Computed values

[r²SCAN+rVV10] P4/mmm NbRu(101) on P63/mmc MoTe2(0001) (remark: this method failed a lab check: work of separation): work of separation (WoS) = 1.35 J/m²